First-principles data

β-tungsten monoboride (WB) (space group #63); r²SCAN; constant-volume heat capacity at 50 K 6.8 J/(mol K); constant-volume heat capacity at 100 K 17.6 J/(mol K); constant-volume heat capacity at 200 K 29.8 J/(mol K); constant-volume heat capacity at 298 K 37.4 J/(mol K); constant-volume heat capacity at 600 K 46.0 J/(mol K); constant-volume heat capacity at 1000 K 48.4 J/(mol K); vs experimental value: WB (I41/amd): heat capacity = 33.52 J/(mol K) (298.16 K)
BaYCuSe3 (space group #63); r2SCAN+rVV10; constant-volume heat capacity at 50 K 61.2 J/(mol K); constant-volume heat capacity at 100 K 112.2 J/(mol K); constant-volume heat capacity at 200 K 138.6 J/(mol K); constant-volume heat capacity at 298 K 144.6 J/(mol K); constant-volume heat capacity at 600 K 148.2 J/(mol K); constant-volume heat capacity at 1000 K 149.4 J/(mol K)
Tl2PbZrS4 (space group C2/c); r2SCAN+rVV10; constant-volume heat capacity at 50 K 87.2 J/(mol K); constant-volume heat capacity at 100 K 140.0 J/(mol K); constant-volume heat capacity at 200 K 179.2 J/(mol K); constant-volume heat capacity at 298 K 189.6 J/(mol K); constant-volume heat capacity at 600 K 196.8 J/(mol K); constant-volume heat capacity at 1000 K 198.4 J/(mol K)
V3Te2 (space group I4/mmm); r2SCAN+rVV10; constant-volume heat capacity at 50 K 38.0 J/(mol K); constant-volume heat capacity at 100 K 81.5 J/(mol K); constant-volume heat capacity at 200 K 110.5 J/(mol K); constant-volume heat capacity at 298 K 118.0 J/(mol K); constant-volume heat capacity at 600 K 123.0 J/(mol K); constant-volume heat capacity at 1000 K 124.0 J/(mol K)
CaVSi2O6 (space group #15); r2SCAN+U; constant-volume heat capacity at 50 K 16 J/(mol K); constant-volume heat capacity at 100 K 58 J/(mol K); constant-volume heat capacity at 200 K 127 J/(mol K); constant-volume heat capacity at 298 K 167 J/(mol K); constant-volume heat capacity at 600 K 219 J/(mol K); constant-volume heat capacity at 1000 K 237 J/(mol K)
Gd5Y3O12 (space group #24); r²SCAN; constant-volume heat capacity at 50 K 66 J/(mol K); constant-volume heat capacity at 100 K 178 J/(mol K); constant-volume heat capacity at 200 K 340 J/(mol K); constant-volume heat capacity at 298 K 410 J/(mol K); constant-volume heat capacity at 600 K 474 J/(mol K); constant-volume heat capacity at 1000 K 490 J/(mol K)
SrPdVO5 (space group P-1); r²SCAN; constant-volume heat capacity at 50 K 28.0 J/(mol K); constant-volume heat capacity at 100 K 72.8 J/(mol K); constant-volume heat capacity at 200 K 125.6 J/(mol K); constant-volume heat capacity at 298 K 152.8 J/(mol K); constant-volume heat capacity at 600 K 184.0 J/(mol K); constant-volume heat capacity at 1000 K 193.6 J/(mol K)
LiSrBi (space group #62); r2SCAN+rVV10; constant-volume heat capacity at 50 K 32.7 J/(mol K); constant-volume heat capacity at 100 K 51.6 J/(mol K); constant-volume heat capacity at 200 K 66.0 J/(mol K); constant-volume heat capacity at 298 K 70.5 J/(mol K); constant-volume heat capacity at 600 K 73.8 J/(mol K); constant-volume heat capacity at 1000 K 74.4 J/(mol K)
AgInSnS4 (space group #74); r²SCAN; constant-volume heat capacity at 50 K 49.7 J/(mol K); constant-volume heat capacity at 100 K 100.1 J/(mol K); constant-volume heat capacity at 200 K 146.3 J/(mol K); constant-volume heat capacity at 298 K 161.0 J/(mol K); constant-volume heat capacity at 600 K 170.8 J/(mol K); constant-volume heat capacity at 1000 K 173.6 J/(mol K)
Ca3As2P (space group P-62m); r2SCAN+rVV10; constant-volume heat capacity at 50 K 35.4 J/(mol K); constant-volume heat capacity at 100 K 90.0 J/(mol K); constant-volume heat capacity at 200 K 129.6 J/(mol K); constant-volume heat capacity at 298 K 139.8 J/(mol K); constant-volume heat capacity at 600 K 147.0 J/(mol K); constant-volume heat capacity at 1000 K 148.8 J/(mol K)
CuPtGaO4 (space group #74); r²SCAN; constant-volume heat capacity at 50 K 23.8 J/(mol K); constant-volume heat capacity at 100 K 54.6 J/(mol K); constant-volume heat capacity at 200 K 105.0 J/(mol K); constant-volume heat capacity at 298 K 134.4 J/(mol K); constant-volume heat capacity at 600 K 162.4 J/(mol K); constant-volume heat capacity at 1000 K 170.1 J/(mol K)
Ba2MnSe3 (space group #62); r2SCAN+rVV10; constant-volume heat capacity at 50 K 69.0 J/(mol K); constant-volume heat capacity at 100 K 116.4 J/(mol K); constant-volume heat capacity at 200 K 139.8 J/(mol K); constant-volume heat capacity at 298 K 145.2 J/(mol K); constant-volume heat capacity at 600 K 148.2 J/(mol K); constant-volume heat capacity at 1000 K 149.4 J/(mol K)
pyrope garnet Mg3Al2Si3O12; r²SCAN; constant-volume heat capacity at 50 K 22 J/(mol K); constant-volume heat capacity at 100 K 96 J/(mol K); constant-volume heat capacity at 200 K 236 J/(mol K); constant-volume heat capacity at 298 K 326 J/(mol K); constant-volume heat capacity at 600 K 436 J/(mol K); constant-volume heat capacity at 1000 K 474 J/(mol K); vs experimental value: heat capacity = 325.5 J/(mol K) (pyrope, 298 K)
Cu3Au-type Mn3Ge; r²SCAN; constant-volume heat capacity at 50 K 19.6 J/(mol K); constant-volume heat capacity at 100 K 57.6 J/(mol K); constant-volume heat capacity at 200 K 85.6 J/(mol K)
Ba2Zn2P2O (space group #12); r²SCAN; constant-volume heat capacity at 50 K 54.6 J/(mol K); constant-volume heat capacity at 100 K 107.8 J/(mol K); constant-volume heat capacity at 200 K 149.8 J/(mol K); constant-volume heat capacity at 298 K 162.4 J/(mol K); constant-volume heat capacity at 600 K 171.5 J/(mol K); constant-volume heat capacity at 1000 K 173.6 J/(mol K)
Ba2InTiS5 (space group #36); r2SCAN+rVV10; constant-volume heat capacity at 50 K 67.5 J/(mol K); constant-volume heat capacity at 100 K 135.0 J/(mol K); constant-volume heat capacity at 200 K 191.7 J/(mol K); constant-volume heat capacity at 298 K 207.9 J/(mol K); constant-volume heat capacity at 600 K 220.5 J/(mol K); constant-volume heat capacity at 1000 K 223.2 J/(mol K)